Calculations on scheelite-type europium(II) tungstate with r²SCAN yield a volume of the unit cell (Z = 4) of 339.6 Å³. Calculations on WGeAs (C2/m, no. 12) with r²SCAN yield a volume of the unit cell (12 atoms) of 202.8 Å³. With r2SCAN+rVV10, we obtain for SnSb₄Te₇ (P-3m1, no. 164) a volume of the unit cell (Z = 1) of 391.2 Å³. Calculations on ScNi₂Si₃ (I4/mmm, no. 139) with r²SCAN yield a volume of the unit cell of 336.7 Å³ and a number of atoms in the cell of 24. Calculations on CuRuO₄ (Cmmm, no. 65) with r²SCAN yield a volume of the unit cell of 120.7 Å³, a number of atoms in the cell of 12 and a volume per atom of 10.06 Å³. With r²SCAN, we obtain for CaYSi2 (Pmma) a volume of the unit cell (8 atoms) of 180.0 Å³ and a volume per atom of 22.50 Å³. With r²SCAN, we obtain for PtPd₂Al (I4/mcm, no. 140) a volume of the unit cell (16 atoms) of 233.0 Å³. Calculations on EuIr₂Ge₂ (I4/mmm, no. 139) with r²SCAN yield a volume of the unit cell (10 atoms) of 183.4 Å³.